Q: What does HSE06+D3 give for Hf2N2S in Immm?
A: The cell volume (10 atoms) is 161.6 Å³ and the volume per atom is 16.16 Å³.

Task: estimate the SevenNet-l3i5 (machine-learned potential) result for rutile vanadium(IV) oxide in P42/mnm (remark: doubtful: it relaxed to a cell whose proportions differ from the given one's by over 8%).
Answer: cell volume (6 atoms) 61.85 Å³

Q: What does r2SCAN+rVV10 give for α-germanium(II) selenide in Pnma?
A: The cell volume (8 atoms) is 189.2 Å³.

Q: What does r2SCAN0 give for Tl2CdSnSe4 in I-42m?
A: The cell volume (16 atoms) is 459.7 Å³.

Q: What does r2SCAN+U+rVV10 give for TlSrMnCl6 in P-3?
A: The cell volume is 504.7 Å³ and the number of atoms in the cell is 18.

Q: What does PBEsol give for WRu6 in Immm?
A: The cell volume (Z = 2) is 194.0 Å³.

Task: estimate the r2SCAN result for PtPdV6Si4 in Pm.
Answer: cell volume 160.5 Å³, number of atoms in the cell 12 and volume per atom 13.38 Å³

Q: What does PBEsol give for La2Rh4FeNiB2 in I4/mmm?
A: The cell volume (20 atoms) is 290.1 Å³.

Task: estimate the r2SCAN result for Cs2AcLaSe4 in P2/m.
Answer: cell volume (8 atoms) 302.2 Å³

Q: What does MACE-MPA-0 (machine-learned potential) give for SnO2 (tin(IV) oxide) in I4/m?
A: The cell volume (Z = 8) is 374.2 Å³.

Q: What does r2SCAN give for Mg3Rh4Al in I41/amd?
A: The cell volume is 457.0 Å³ and the number of formula units Z is 4.

Task: estimate the PBE result for Th7Fe3 in P63mc.
Answer: cell volume 506.0 Å³ and number of formula units Z 2

Task: estimate the r2SCAN result for MgCdSe2 in P3m1.
Answer: cell volume (4 atoms) 110.2 Å³ and volume per atom 27.55 Å³

Task: estimate the MACE-MPA-0 (machine-learned potential) result for In2GaSb3 in P3m1.
Answer: cell volume (6 atoms) 204.1 Å³

Task: estimate the SevenNet-l3i5+D3(BJ) (machine-learned potential) result for Y6SiC2I6 in C2/m.
Answer: cell volume (Z = 2) 830.7 Å³ and volume per atom 27.69 Å³

Q: What does rVV10 give for C12H4F4Cl2O2 in P-1?
A: The cell volume (Z = 1) is 295.7 Å³.

Task: estimate the PBEsol result for Au2In2SnSb in R3m.
Answer: cell volume (hexagonal axes) 437.4 Å³ and number of formula units Z 3

Q: What does PBEsol give for Si in Ia-3?
A: The cell volume (16 atoms) is 288.1 Å³.

Q: What does r2SCAN give for Ce6Pt11In14 in C2/m?
A: The cell volume (Z = 2) is 1347 Å³.

Task: estimate the r2SCAN+SOC result for Zr4Ag in I4/mmm.
Answer: cell volume (Z = 2) 219.3 Å³

Q: What does rev-vdW-DF2 give for GeBr4 (tetrabromogermane) in I-43m?
A: The cell volume is 399.3 Å³, the number of formula units Z is 2 and the volume per atom is 39.93 Å³.

Task: estimate the MACE-MPA-0 (machine-learned potential) result for Ga3AlN2Sb2 in Cmm2 (remark: doubtful: it relaxed to a cell whose proportions differ from the given one's by over 8%).
Answer: cell volume 301.5 Å³, number of formula units Z 2 and volume per atom 18.84 Å³

Q: What does r2SCAN+rVV10 give for CsCrF6 in R-3?
A: The cell volume (hexagonal axes) is 380.6 Å³ and the number of formula units Z is 3.

Task: estimate the HSEsol result for Cs2CuInBr6 in I4/mmm.
Answer: cell volume 629.0 Å³ and number of formula units Z 2

Task: estimate the SevenNet-0 (machine-learned potential) result for VCr3Rh20 in Fmm2.
Answer: cell volume (Z = 4) 1343 Å³ and volume per atom 13.99 Å³

Task: estimate the r2SCAN result for HfWTiN3 in P-3m1.
Answer: cell volume 124.7 Å³ and number of atoms in the cell 12

Q: What does PET-OMat-S (machine-learned potential) give for VSi2 (vanadium disilicide) in Pnma?
A: The cell volume (12 atoms) is 163.6 Å³ and the volume per atom is 13.63 Å³.

Task: estimate the SevenNet-0 (machine-learned potential) result for Mg3CuO4 in Pm-3m.
Answer: cell volume (Z = 1) 76.49 Å³

Q: What does r2SCAN give for Al2CuAgO4 in P-6m2?
A: The cell volume is 83.62 Å³ and the number of atoms in the cell is 8.

Q: What does PBEsol give for Pd2RuNiGe2 in P-6m2?
A: The cell volume (6 atoms) is 81.98 Å³.

Q: What does PET-OMAD-S (machine-learned potential) give for ZrNb3Al2C2 in P3m1?
A: The cell volume (Z = 1) is 119.3 Å³ and the volume per atom is 14.91 Å³.

Q: What does MACE-MPA-0 (machine-learned potential) give for ZnCdGe2P3As in P1?
A: The cell volume is 180.5 Å³, the number of formula units Z is 1 and the volume per atom is 22.56 Å³.